formula; space group; system; method; remark; result
InNbO4; C2/m; Ni on Nb's site; r2SCAN with HSE06 band edges; further charges may be stable; "N_unpaired (q = +3) 2; N_unpaired (q = +2) 1; N_unpaired (q = +1) 0.00; N_unpaired (q = -1) 2; N_unpaired (q = -2) 3"
KUI₂Br₈; P1̄, #2; -; r2SCAN+rVV10; -; "magnitude of the U spin magnetic moment with spin-orbit coupling 1.10 μ_B; net spin moment with SOC 0.94 μB per formula unit"
Cu₃Au₆Zn₂; P1̄, #2; -; DFT-r2SCAN; -; "average atomic basin volume of copper from Bader analysis 11.6 Å^3; average atomic basin volume of gold from Bader analysis 18.4 Å^3; average atomic basin volume of zinc from Bader analysis 11.3 Å^3"
CaNi₂Al₃; Cmcm, #63; -; DFT-r2SCAN; -; ρλ along the worst axis 17.8 ×10⁻¹⁶ Ω m²
43.8In₂O₃–43.8ZnO–12.5Al₂O₃ glass (mol%); -; -; r2SCAN with HSE06's shift; a learned potential made the glass; n at 633 nm 2.046
Ba₂LaS₃; P3̄m1, #164; -; DFT (LDA); -; calculated VBM–CBM gap 0.00 eV
Ba₂Au₃Zn; Fmmm, #69; -; DFT-r2SCAN; -; "unscreened Drude ħω_p 4.12 eV; minimum principal-axis bare plasma energy ħω_p,min 3.05 eV; lowest bulk plasmon energy 7.22 eV; localised surface plasmon Q factor (−ε1/ε2) for 633 nm light 0.21; opaque-surface solar absorptance α_sol 45 %; VLT (10 nm film) 37 %"
CrB-type VB; -; -1.6% [010] uniaxial strain; PET-OMAD-S (machine-learned potential); -; lowest zone-center optical phonon frequency (negative if imaginary) 285.1 cm-1
BaMn(AsO₄)₂; C2/m, #12; -; r2SCAN+U; -; incompressibility 66 GPa
Pnma AlO₂H(100) with a P4/mmm TaRu(110) overlayer; -; -; r2SCAN+rVV10 with HSE06 band edges; this method failed a lab check: a barrier's change between two metals on one substrate; "n-type Schottky barrier 2.80 eV; p-type Schottky barrier 5.05 eV"
Ti₂Ni₂AlSb; I4̄2d, #122; electron carriers; HSE06 with spin–orbit coupling; -; "Seebeck coefficient (1e+18 cm⁻³ doping, 600 K) -621 uV/K; Seebeck coefficient (1e+19 cm⁻³ doping, 600 K) -443 uV/K; Seebeck coefficient (1e+20 cm⁻³ doping, 600 K) -252 uV/K; Seebeck coefficient (1e+21 cm⁻³ doping, 600 K) -91 uV/K"
ScIrGa₄; Cmcm, #63; -; DFT-r2SCAN; -; "3d-projected local density of states at the Fermi level per eV per scandium atom 0.52; 5d-projected local density of states at the Fermi level per eV per iridium atom 0.32; 4s-projected local density of states at the Fermi level per eV per gallium atom 0.037; 4p-projected local density of states at the Fermi level per eV per gallium atom 0.19"
Ba2TeSe2; I4/mmm; holes; r2SCAN with spin–orbit coupling; -; "Seebeck coefficient (1e+18 cm⁻³ doping, 900 K) 731 uV/K; Seebeck coefficient (1e+19 cm⁻³ doping, 900 K) 534 uV/K; Seebeck coefficient (1e+20 cm⁻³ doping, 900 K) 336 uV/K; Seebeck coefficient (1e+21 cm⁻³ doping, 900 K) 141 uV/K"
TlYbInTe3; Cmcm; -; r2SCAN+rVV10; -; "Vzz(Tl) -4.04 ×10²¹ V/m²; EFG asymmetry parameter η at the Tl site 0.09; Vzz(In) -7.11 ×10²¹ V/m²; EFG asymmetry parameter η at the In site 0.73; In quadrupolar coupling constant CQ (absolute value) 133 MHz; highest In NQR frequency 21.2 MHz"
SrAgSi₃; I4mm, #107; -; DFT-r2SCAN; -; "C_abs/V of a small sphere in water (400–700 nm) 11 μm²/μm³; C_abs/V of a small sphere in water (700–1350 nm) 5.2 μm²/μm³"
C₁₆H₁₅FN₂Pd; C2/c, #15; -; r2SCAN+rVV10; -; atomic volume 9.9 A^3/atom
Ca₃MgTi₈F₄₀; Cm, #8; -; PBE0; -; ΔHf -3.67 eV atom⁻¹
MnIn₂Zr₂S₆; C2/m, #12; -; DFT-r2SCAN; -; "band-gap shift per unit pressure -175 meV/GPa; calculated ∂Eg/∂(ln V) 6.66 eV; calculated slope of the minimum direct gap vs. ln(V/V0) 2.68 eV; logarithmic volume derivative of the magnetic moment 0.04; bulk modulus B 38.1 GPa"
Hf₅Nb; P6̄2m, #189; -; DFT-r2SCAN; -; "intraband plasma frequency 3.23 eV; RMS Fermi velocity 2.80 ×10⁵ m/s; ρ0 × λ 14.4 ×10⁻¹⁶ Ω m²; lowest free-carrier plasma energy 2.96 eV; largest principal plasma frequency 3.72 eV; figure of merit ρλ along the optimal transport axis 10.3 ×10⁻¹⁶ Ω m²"
Ru₂PtGa₃; P4/mmm, #123; -; DFT-HSE06; -; mean density of states in a window of roughly ±0.2 eV centred on EF 0.218 states/eV per atom
BaCrP2O7; P-1; (011) surface, ending in O over O and Ba, from the bulk band edges; DFT-HSE06; -; surface IP 5.35 eV
orthorhombic NaTaO₃; Pnma, #62; (010) surface; DFT-r2SCAN; may be polar; surface energy γ 1.79 J/m^2
C10H14N2O4S; P-1; -; r2SCAN+rVV10 shifted to the HSE06 gap; -; "principal index of refraction at λ = 589 nm with vibration direction 47° from c 1.50; refractive index at 589 nm in a direction 42° from the b axis 1.78; n(589 nm) at 29° from the a axis 1.91"
Ta₂CSe₂; P3̄m1, #164; -; r2SCAN+rVV10; -; "G-modulus 52.3 GPa; Young's modulus 127 GPa; transverse contraction ratio 0.21; crystal density 10.2 g cm⁻³; bulk modulus B 58.1 GPa"
LiZnSn; F4̄3m, #216; -; DFT-r2SCAN; -; "crystal density 5.521 g cm⁻³; mean distance to the closest neighbouring atom 2.652 Å; a-axis length 6.125 Å; mean Li-site bond distance (CN = 8) 2.652 Å"
Ti₂(PO₄)₂(SO₄); Cc, #9; -; r2SCAN with spin–orbit coupling; -; "valence-band spin splitting Δv 0.00 meV; conduction-band spin splitting 12 meV"
Y₃Mg₂Ir₂PtZn; Amm2, #38; -; DFT-r2SCAN; -; ΔHf -0.82 eV atom⁻¹
TbMoO4Cl; C2/m; -; Boltzmann equation in r2SCAN; -; "ratio of coherence conductivity κc to total lattice thermal conductivity κL at 300 K (BTE with the r2SCAN functional) 15.94 %; r2SCAN Boltzmann-transport lattice thermal conductivity anisotropy (highest/lowest direction) at 300 K 1.32; worst-direction phonon thermal conductivity kph at 300 K (Boltzmann transport, r2SCAN) 1.82 W/mK; average relative linewidth ⟨Γ/ω⟩ at 300 K from the r2SCAN phonon Boltzmann equation 4.35 %; r²SCAN-calculated mean κph at 300 K 2.04 W/mK"
Ba₂PdH₄; Pnma, #62; -; DFT-r2SCAN; -; "G-modulus 23.4 GPa; Young's modulus 58.9 GPa; transverse contraction ratio 0.26; crystal density 5.40 g cm⁻³; bulk modulus B 40.6 GPa; elastic anisotropy (universal index) 0.04"
TlPb₂NpCl₈; P2/m, #10; -; r2SCAN+U; -; "nearest-neighbour Np–Cl distance 2.75 Å; nearest-neighbour Pb–Cl distance 2.82 Å; nearest-neighbour Tl–Cl distance 3.12 Å"
Cd₄S₃Te; Pm, #6; -; DFT-PBEsol; -; ΔHf -0.55 eV atom⁻¹
K(110) on W2C(101) (ζ-Fe2N structure); -; -; r2SCAN+rVV10; -; "ideal work of separation (W_sep) 1.10 J/m^2; metal–substrate work of adhesion Wa (not exceeding 2σ_metal) 0.26 J/m^2; wetting angle 0 °; film–substrate separation 2.36 Å"